Compound, Symmetry, Case, Functional, Remark, Result, expt.
HgIn, R-3m, -, DFT (PBEsol), -, crystallographic density Dx 10.64 g cm⁻³; total density of states (TDOS) at EF 0.41 per eV per atom, -
YAl3C3, R3m, -, r2SCAN meta-GGA, -, mean atomic volume 13 A^3/atom, -
tetragonal ordered InP0.75As0.25, I-42m, -, DFT-LDA, -, softest optical mode frequency at q = 0 (negative if unstable) 61.02 1/cm, -
monoclinic ordered MoS1.5Se0.5, P2_1/m, "two-dimensional crystal, 3L", r²SCAN+rVV10, -, energy of cleavage 0.4 J m-2, -
TiWAl, Fmm2, -, PET-OMat-S (machine-learned potential), without LO-TO splitting, top zone-centre optical mode 337 1/cm, -
hexagonal ScBC, P6_3/mmc, -, r2SCAN meta-GGA, -, crystallographic density Dx 4.20 g cm⁻³; cohesive energy 6.61 eV per atom; total density of states (TDOS) at EF 0.12 per eV per atom, -
orthorhombic Ca2Pd2Au, Immm, -, r2SCAN meta-GGA, -, crystallographic density Dx 7.55 g cm⁻³; energy relative to competing phases 8 meV/atom; cohesive energy 3.92 eV per atom; total density of states (TDOS) at EF 0.30 per eV per atom, -
spinel manganese ferrite, Fd-3m, -, r²SCAN+U, -, crystallographic density Dx 4.93 g cm⁻³; energy relative to competing phases -39 meV/atom, "density 4.997 g/cm³ (single crystal, X-ray density)"
orthorhombic ZrRuB3, Cmcm, -, DFT (PBEsol), -, magnetization M 0.0 μB per atom, -
monoclinic Hg2Si2O5, C2, -, HSE06 hybrid DFT, -, total (electronic + ionic) dielectric constant 6, -
BiRhSe2S, Pnma, -, r²SCAN+rVV10, -, calculated band-gap energy 0.7 eV, -
rhombohedral ScB3O6, R3, -, r2SCAN meta-GGA, -, crystallographic density Dx 3.63 g cm⁻³; cohesive energy 6.68 eV per atom, -